First-principles data

[optB88-vdW] HfGe (space group P6_3/mmc): conventional cell volume = 83.44 Å³, number of atoms in the cell = 4
[PET-OMat-S (machine-learned potential)] FeCo7 (space group Cmmm): conventional cell volume (Z = 2) = 175.6 Å³, volume per atom = 10.97 Å³
[MS0] FePd2Al3 (space group P4/mmm) (remark: doubtful: it relaxed to a cell whose proportions differ from the given one's by over 8%): conventional cell volume = 78.83 Å³, number of atoms in the cell = 6, volume per atom = 13.14 Å³
[GGA-PBEsol] Li2NbVO6 (space group R3): conventional cell volume (hexagonal axes, 30 atoms) = 308.9 Å³, volume per atom = 10.30 Å³
[r2SCAN meta-GGA] Cu6AlSn (space group P-6m2): conventional cell volume = 104.5 Å³, number of atoms in the cell = 8
[MS0] Ba2AgAuO4 (space group C2/m): conventional cell volume = 287.0 Å³, number of formula units Z = 2, volume per atom = 17.94 Å³
[LAK] CrCo2PdN (space group P4/mmm): conventional cell volume = 61.13 Å³, number of atoms in the cell = 5, volume per atom = 12.23 Å³
[r2SCAN meta-GGA] galena (lead sulphide) (space group Fm-3m): conventional cell volume = 211.4 Å³, number of formula units Z = 4
[SevenNet-l3i5 (machine-learned potential)] Pt2CuAl (space group P4/mmm): conventional cell volume = 56.52 Å³, number of formula units Z = 1
[r2SCAN meta-GGA] Ca7Ag24PdF48 (space group Cm): conventional cell volume = 2531 Å³, number of atoms in the cell = 160
[GGA-PBE] IrAgCd4Al2 (space group R3m): conventional cell volume (hexagonal axes, Z = 3) = 490.9 Å³
[GGA-PBE] RhCo (space group R-3m): conventional cell volume (hexagonal axes) = 77.34 Å³, number of formula units Z = 3, volume per atom = 12.89 Å³
[GGA-PBE] K2HfWF12 (space group Cmmm): conventional cell volume = 615.6 Å³, number of formula units Z = 2, volume per atom = 19.24 Å³
[MS0] CsRbNiC2 (space group P-6m2): conventional cell volume (Z = 1) = 131.0 Å³, volume per atom = 26.19 Å³
[GGA-PBEsol] ordered Cs0.5K0.5HO (space group P1): conventional cell volume (6 atoms) = 96.08 Å³, volume per atom = 16.01 Å³
[DFT-LDA] CuIn2 (space group Fm-3m): conventional cell volume = 234.5 Å³, number of formula units Z = 4